Formula & Space group & Theory & Strongest infrared line [cm-1] & Strongest infrared line's intensity [km/mol] & Total infrared intensity [km/mol] & Highest polar longitudinal frequency [cm-1] \\
\hline
Li3CuO3 & P42/mnm & DFT (r2SCAN) & 595 & 1014 & 3192 & 703 \\